MVS gives the (110) facet of tetragonal Zr2ScMg (P4mm) (11.1 Å film) a calculated electronic band gap of 0.00 eV.
DFT (r2SCAN) gives rhombohedral YbBO3 (R-3c) (at 600 K) a frequency at 50% cumulative lattice thermal conductivity for 100 nm grains of 75 cm⁻¹ and a frequency at 90% cumulative lattice thermal conductivity for 100 nm grains of 221 cm⁻¹.
WC gives orthorhombic WB4 (Immm) (+2.25% shear strain between [100] and [010]) a density of states N(E) averaged over approximately EF ± 0.2 eV of 0.084 states/eV per atom.
DFT (r2SCAN) gives Pr8Ni4O17 (C2) a formation energy from the elements of -2.81 eV per atom.
DFT (r2SCAN) predicts that RhSnS (P21/c) has a pressure coefficient of the band gap dE_g/dP of 0.1 meV/GPa, a calculated volume deformation potential of the band gap aV of -0.01 eV, a calculated hydrostatic deformation potential of the lowest direct gap (dE/d ln V) of -1.99 eV and a K of 126 GPa.
DFT (r2SCAN) gives orthorhombic Hf2La3O4N3 (Imm2) a number of 2p electrons per oxygen atom in filled states of 4.8, an occupied O 2p band center relative to the valence band maximum of -3.30 eV, a number of 2p electrons per nitrogen atom in filled states of 4.1 and an occupied N 2p band center relative to the valence band maximum of -1.76 eV.
As measured, SnMgO3 (phase not stated) has an optical gap of 3.38 eV (film, direct allowed, spray-deposited from 1:1 Mg:Sn solution, annealed at 500 C, Tauc plot). evGW@r²SCAN predicts that rhombohedral SnMgO3 (R32) has a calculated electronic band gap of 5.13 eV.
hybrid DFT (HSE06) predicts that a H–S defect pair (H_i–S_C) in cubic C (Fd-3m) (remark: shallow levels aren't counted) has a maximum stable charge of 1 e and a minimum stable charge of -1 e.